amorphous Sn43Ga36In21 oxide | r²SCAN+rVV10 (remark: a learned potential made the glass) | vibrational entropy at 300 K: 2.41 k_B per atom | energy of zero-point motion: 68.1 meV/atom
amorphous Sn80Ga20 oxide | r²SCAN+rVV10 (remark: a learned potential made the glass) | vibrational entropy at 300 K: 2.32 k_B per atom | energy of zero-point motion: 69.5 meV/atom
Se69Te24In7 glass | r²SCAN+rVV10 (remark: a learned potential made the glass) | vibrational entropy at 300 K: 5.56 k_B per atom | energy of zero-point motion: 21.6 meV/atom
Fe56Co20B16Ta8 glass | r2SCAN (remark: a learned potential made the glass) | vibrational entropy at 300 K: 3.21 k_B per atom | energy of zero-point motion: 44.9 meV/atom
amorphous Ge19Se47S22Te12 | r²SCAN+rVV10 (remark: a learned potential made the glass) | vibrational entropy at 300 K: 4.79 k_B per atom | energy of zero-point motion: 30.4 meV/atom
Co63B27W10 glass | r2SCAN (remark: a learned potential made the glass) | vibrational entropy at 300 K: 2.93 k_B per atom | energy of zero-point motion: 52.2 meV/atom
Te56S20Ag15Ge9 glass | r²SCAN+rVV10 (remark: a learned potential made the glass) | vibrational entropy at 300 K: 5.50 k_B per atom | energy of zero-point motion: 22.8 meV/atom
Si0.69Mg0.31O0.68N0.68 glass | r²SCAN+rVV10 (remark: a learned potential made the glass) | vibrational entropy at 300 K: 1.52 k_B per atom | energy of zero-point motion: 99.8 meV/atom